r2SCAN predicts that SrAl2(PO4)2F2 (space group #19) has a unit cell volume (Z = 4) of 685.2 Å³ and a volume per atom of 11.42 Å³.

HISS gives Ba4Au3 (space group C2/m) a volume of the unit cell of 612.6 Å³, a number of formula units Z of 2 and a volume per atom of 43.76 Å³.

r2SCAN+U gives Ni2TeO6 (space group #149) a unit cell volume of 109.2 Å³ and a number of atoms in the cell of 9.

BLYP gives lithium tungstate (space group #148) a cell volume V (hexagonal axes, 126 atoms) of 1817 Å³.

PBEsol predicts that Mn2Pt3Al (space group #99) has a volume of the conventional unit cell of 86.94 Å³ and a number of atoms in the cell of 6.

PET-OMat-S (machine-learned potential) gives TiMo2 (space group #139) a unit cell volume of 95.06 Å³ and a number of formula units Z of 2.

r2SCAN predicts that Mg2RhIrO8 (space group #65) has a unit cell volume (24 atoms) of 258.7 Å³ and a volume per atom of 10.78 Å³.

vdW-DF3-opt2 predicts that β-indium monoselenide has a unit cell volume of 237.9 Å³, a number of formula units Z of 4 and a volume per atom of 29.74 Å³.

PBEsol gives MoCr3Al2C2 (space group P3m1) a cell volume V (Z = 1) of 91.08 Å³ and a volume per atom of 11.38 Å³.

PBEsol predicts that SnPbGa2P2As2 (space group #8) has a conventional cell volume of 685.3 Å³ and a number of formula units Z of 4.

PET-OMat-S (machine-learned potential) gives In7PAs6 (space group #160) a unit cell volume (hexagonal axes) of 1226 Å³ and a number of formula units Z of 3.

MACE-MPA-0 (machine-learned potential) predicts that CuCrS2 (space group R3m) has a unit cell volume (hexagonal axes, 12 atoms) of 199.9 Å³ and a volume per atom of 16.66 Å³.

r2SCAN predicts that Hf2OsH2 (space group I4/mmm) has a unit cell volume of 121.9 Å³ and a number of formula units Z of 2.

r2SCAN predicts that Y2Co5B4 (space group #69) has a unit cell volume of 491.9 Å³ and a number of formula units Z of 4.

r2SCAN+rVV10 gives Ag3In4Sb (space group Pm) a conventional cell volume (8 atoms) of 186.5 Å³ and a volume per atom of 23.32 Å³.

PET-MAD-S 1.6 (machine-learned potential) gives GaAl3N3Sb (space group #8) a cell volume (Z = 2) of 255.2 Å³ and a volume per atom of 15.95 Å³.